First-principles data

With PBEsol, we obtain for rhombohedral elemental antimony (#166) a unit cell volume (hexagonal axes, 6 atoms) of 179.2 Å³.
Calculations on Sn2Se3 (R-3m) with rVV10 yield a cell volume (hexagonal axes) of 838.6 Å³ and a number of atoms in the cell of 30.
Calculations on Pb2Hg6Se4Te3S (#42) with PBEsol yield a volume of the conventional unit cell (64 atoms) of 2099 Å³.
Calculations on Ag4InAl2 (P3m1) with r2SCAN yield a unit cell volume (7 atoms) of 124.0 Å³.
Calculations on Cu3Au-type ZrIr3 with r2SCAN yield a cell volume of 61.88 Å³, a number of formula units Z of 1 and a volume per atom of 15.47 Å³.
Calculations on sodium lanthanum titanate (#123) with vdW-DF-C09 yield a volume of the unit cell of 116.5 Å³, a number of formula units Z of 1 and a volume per atom of 11.65 Å³.
With r²SCAN+SOC, we obtain for niobium gallium carbide MAX phase a conventional cell volume (Z = 2) of 115.5 Å³ and a volume per atom of 14.44 Å³.
With CHGNet 0.3.0 (machine-learned potential), we obtain for WMo2 (#69) a unit cell volume (12 atoms) of 192.6 Å³.
Calculations on SrCoGa5 (P4/mmm) with r2SCAN yield a cell volume (7 atoms) of 129.1 Å³ and a volume per atom of 18.44 Å³.
With PBEsol, we obtain for Ag2MnPbSe4 (#121) (remark: doubtful: it relaxed to a cell whose proportions differ from the given one's by over 8%) a unit cell volume (Z = 2) of 420.4 Å³.
With r²SCAN+D3(BJ)-ATM, we obtain for Cs2ScLuS4 (#164) a unit cell volume of 211.7 Å³ and a number of atoms in the cell of 8.
With r2SCAN, we obtain for Ti5NbC3 (#12) a unit cell volume of 968.4 Å³ and a number of formula units Z of 8.